Computed values

trigonal NaSb₃Te₂ (space group P3̄m1); r²SCAN; volume of the conventional unit cell (6 atoms): 186.5 Å³
PbGe (space group I-4m2); r²SCAN; cell volume (Z = 2): 102.5 Å³; volume per atom: 25.63 Å³
In3PAs2 (space group Cmc21); GGA-PBEsol; volume of the unit cell: 653.0 Å³; number of formula units Z: 4
L12 zirconium trialuminide (space group Pm3̄m); DFT-LDA; volume of the conventional unit cell: 65.80 Å³; number of formula units Z: 1
rhombohedral gold indium sulfide AuInS₂ (space group R3̄m); GGA-PBEsol; unit-cell volume (hexagonal axes, Z = 3): 281.2 Å³
monoclinic RaCaGdBiO₆ (space group C2/c); r²SCAN; conventional cell volume (40 atoms): 623.2 Å³; volume per atom: 15.58 Å³
hexagonal lanthanum(III) bromide; PET-OMat-S (machine-learned potential); unit cell volume: 258.0 Å³; number of formula units Z: 2
La2CoAlO6 (space group P4/mmm); GGA-PBE; cell volume (Z = 1): 111.3 Å³; volume per atom: 11.13 Å³
orthorhombic ScSbS₃ (space group Pnma); r²SCAN+rVV10; unit cell volume: 543.2 Å³; number of atoms in the cell: 20; volume per atom: 27.16 Å³
monoclinic intermetallic CoAgCu₄ (space group Pm); SevenNet-l3i5 (machine-learned potential); conventional cell volume (Z = 1): 76.59 Å³
hexagonal vanadium monoselenide (VSe) (space group P6̄m2); r²SCAN; unit cell volume: 30.84 Å³; number of atoms in the cell: 2
orthorhombic europium bismuth vanadium oxide Eu₃BiV₄O₁₆ (space group C222); r²SCAN; unit cell volume (48 atoms): 673.4 Å³